Simulation summary

Task: estimate the r2SCAN, for the best-conducting or the mean polarisation result for GaPd₂Sb in #31.
Answer: energy of the first plasmon for the polarisation of highest conductivity or averaged over polarisations 14.99 eV

Task: estimate the PBE result for CrCoAsO₆ in #102.
Answer: D_calc 5.55 g/cm³, signed distance to the hull of all other phases (positive above) 27 meV per atom, E_coh 4.76 eV per atom and D(EF) 0.22 per eV per atom

Q: What does r2SCAN+U+rVV10 give for MoCl3 in R-3c?
A: The theoretical minimum direct band gap is 2.43 eV.

Q: What does r2SCAN give for NaPdH3 in Pm-3m?
A: The ωln is 92.5 meV, the clean-limit London penetration depth (r2SCAN) is 33 nm, the r2SCAN superconducting coherence length in the clean limit is 5052 nm and the λ⟨ω²⟩ (r2SCAN) is 5104 meV².

Task: estimate the r2SCAN result for Th₂Ni₃La₂O₁₀ in #139.
Answer: highest magnetic moment on any atom 1.46 μB and saturation magnetic polarisation Js 0.00 T

Task: estimate the r2SCAN result for MnPuH₈ in #225.
Answer: ΔEf -0.06 eV per atom

Task: estimate the r2SCAN result for Ta₂Se in #129.
Answer: width of the hyperbolic energy window 0.00 eV, chroma √(a*² + b*²) 6, color coordinate L* 73, a* (redness/greenness) 4, b* (yellowness/blueness) 4 and minimum plasma frequency over polarization directions 1.71 eV

Task: estimate the an optimally tuned hybrid result for Ca4Mg4Fe3H22 in P-43m.
Answer: theoretical E_gap 3.07 eV

Task: estimate the r2SCAN+rVV10 result for VCl₂ in #227.
Answer: magnetic moment per atom 0.00 μB/atom

Task: estimate the PBE result for Au₃Gd in #225.
Answer: D_calc 14.81 g/cm³, signed distance to the hull of all other phases (positive above) 40 meV per atom, E_coh 3.87 eV per atom and D(EF) 0.45 per eV per atom

Task: estimate the a fit to the RPA's screening (on r2SCAN's bands) result for BaH₂TeO₂F₄ in #31.
Answer: inverse screening length 1.35 Å⁻¹

Task: estimate the r2SCAN result for ZrSc₂BiO₄ in #123.
Answer: theoretical E_gap 0.00 eV

Task: estimate the PBE result for hcp Hf.
Answer: bulk modulus K 108 GPa
Experiment gives it a bulk modulus of 110 GPa (hexagonal).

Q: What does PBEsol give for WTa₂N₃ in #189?
A: The ΔEf is -1.02 eV per atom.

Q: What does r2SCAN give for AlNaF₄ in #63?
A: The D_calc is 2.95 g/cm³, the signed distance to the hull of all other phases (positive above) is 2 meV per atom and the E_coh is 4.98 eV per atom.

Task: estimate the PBEsol result for WC-type TaN (ε_[11̄00] = +0.75%, uniaxial).
Answer: lowest zone-centre optic mode frequency (negative when imaginary) 524.3 cm^-1